First-principles data

Calculations on Na2PbNiCl6 (space group R3) with r2SCAN+U+rVV10 yield a volume of the conventional unit cell (hexagonal axes, Z = 3) of 726.0 Å³ and a volume per atom of 24.20 Å³.
With r2SCAN+rVV10, we obtain for CdIn₂Se₃S (space group P1) a volume of the conventional unit cell of 194.6 Å³, a number of atoms in the cell of 7 and a volume per atom of 27.80 Å³.